Simulation summary

Rb₂ZrAs₂ (Ibam) by r²SCAN+rVV10 => unit-cell volume (Z = 4) 726.2 Å³
ZnS (P6₃mc) by r2SCAN meta-GGA => volume of the conventional unit cell 547.5 Å³, number of formula units Z 14, volume per atom 19.55 Å³
orthorhombic SnS (Pnma) by PET-OMAD-S (machine-learned potential) (remark: doubtful: it relaxed to a cell whose proportions differ from the given one's by over 8%) => volume of the conventional unit cell (8 atoms) 185.8 Å³
Sc₂AlSi₂ (Immm) by r2SCAN meta-GGA => volume of the unit cell (Z = 2) 174.9 Å³